{"compound": "B1 CsBr", "method": "SevenNet-0+D3(BJ) (machine-learned potential)", "unit cell volume (Z = 4) [Å³]": 386.1}
{"compound": "CsY2TlS4", "space_group": "#187", "method": "SG4", "cell volume [Å³]": 210.8, "number of atoms in the cell": 8}
{"compound": "LuTaO4", "space_group": "P-4m2", "method": "DFT-LDA", "volume of the unit cell [Å³]": 63.39, "number of atoms in the cell": 6}
{"compound": "Y3Pd2Al", "space_group": "#123", "method": "r²SCAN", "unit cell volume (6 atoms) [Å³]": 133.3}
{"compound": "Cu3Au-type TiPt3", "method": "SevenNet-0 (machine-learned potential)", "volume of the conventional unit cell (4 atoms) [Å³]": 61.77, "volume per atom [Å³]": 15.44}
{"compound": "MoAg", "space_group": "P-6m2", "method": "r²SCAN", "unit cell volume (2 atoms) [Å³]": 32.60}
{"compound": "Ti2PtS4Se2", "space_group": "#12", "method": "r2SCAN+D3(BJ)", "unit cell volume [Å³]": 363.7, "number of formula units Z": 2}
{"compound": "Ta4W2Mo3", "space_group": "#164", "method": "PET-OMAD-S (machine-learned potential)", "conventional cell volume [Å³]": 147.0, "number of formula units Z": 1, "volume per atom [Å³]": 16.34}
{"compound": "hawleyite (CdS)", "method": "SevenNet-l3i5 (machine-learned potential)", "volume of the unit cell (Z = 4) [Å³]": 209.6, "volume per atom [Å³]": 26.20}
{"compound": "SnAsS3", "space_group": "R-3", "method": "optB88-vdW", "unit-cell volume (hexagonal axes) [Å³]": 783.9, "number of formula units Z": 6}
{"compound": "SnP", "space_group": "#12", "method": "r2SCAN+rVV10", "volume of the unit cell (Z = 12) [Å³]": 610.7}
{"compound": "LaMgGe", "space_group": "#129", "method": "r²SCAN", "cell volume V [Å³]": 149.0, "number of formula units Z": 2}
{"compound": "W3Mn3B", "space_group": "#227", "method": "GGA-PBE", "unit cell volume [Å³]": 1410, "number of formula units Z": 16}
{"compound": "Ni2AsP", "space_group": "#14", "method": "r²SCAN", "volume of the unit cell [Å³]": 213.9, "number of atoms in the cell": 16}
{"compound": "V3B4", "space_group": "#71", "method": "r²SCAN", "conventional cell volume [Å³]": 118.2, "number of formula units Z": 2, "volume per atom [Å³]": 8.440}
{"compound": "InAl2N3", "space_group": "#44", "method": "PET-OMat-S (machine-learned potential)", "unit-cell volume (12 atoms) [Å³]": 146.5, "volume per atom [Å³]": 12.21}
{"compound": "LuAlO3", "space_group": "Ia-3", "method": "r²SCAN", "cell volume (Z = 32) [Å³]": 1805, "volume per atom [Å³]": 11.28}
{"compound": "PtNi3", "space_group": "R-3m", "method": "PET-OMat-S (machine-learned potential)", "volume of the unit cell (hexagonal axes, Z = 3) [Å³]": 147.6}
{"compound": "Tl4Nb2S11", "space_group": "#2", "method": "GGA-PBEsol", "conventional cell volume (34 atoms) [Å³]": 847.6}
{"compound": "SrNi3ZnAl", "space_group": "P2/m", "method": "HSE12s+SOC", "conventional cell volume (6 atoms) [Å³]": 95.30}
{"compound": "CaInBr3", "space_group": "#160", "method": "r²SCAN", "unit cell volume (hexagonal axes, 15 atoms) [Å³]": 561.5}
{"compound": "Cs2RbScCl6", "space_group": "#14", "method": "r2SCAN+rVV10", "volume of the unit cell (20 atoms) [Å³]": 665.8}
{"compound": "InGaAl2N4", "space_group": "I-42m", "method": "mBEEF", "conventional cell volume [Å³]": 188.0, "number of formula units Z": 2}
{"compound": "LaCuOTe", "space_group": "P4/nmm", "method": "r²SCAN", "cell volume V (8 atoms) [Å³]": 163.7}